Computed values

formula & symmetry & functional & wavenumber of the most intense infrared band [1/cm] & infrared intensity I_IR of the strongest IR-active phonon [km/mol] & total infrared intensity [km/mol] & largest ω_LO among the polar modes [1/cm] \\
\hline
antiferroelectric PZO & - & r2SCAN meta-GGA & 197 & 835 & 7082 & 753 \\
orthorhombic AgScZrSe4 & Imma, no. 74 & r2SCAN+rVV10 and r2SCAN & 116 & 978 & 3461 & 288 \\
monoclinic GeSiON2 & Cm, no. 8 & r2SCAN meta-GGA & 831 & 1129 & 5092 & 1135 \\
triclinic copper(II) hexafluorozirconate & P-1, no. 2 & r2SCAN and HSE06 & 494 & 810 & 2962 & 659 \\
tetragonal Ca3Mn2O6 & I4/mmm, no. 139 & r2SCAN+U and HSE06 & 643 & 4657 & 10830 & 822 \\
orthorhombic MgHg2Te3 & Cmc21, no. 36 & r2SCAN+rVV10 and r2SCAN & 250 & 200 & 1066 & 262 \\
triclinic Ca4TiN4 & P-1, no. 2 & r2SCAN meta-GGA & 539 & 1910 & 10237 & 730 \\
orthorhombic Zn2TiON2 & Cmc21, no. 36 & r2SCAN meta-GGA & 698 & 1812 & 5972 & 846 \\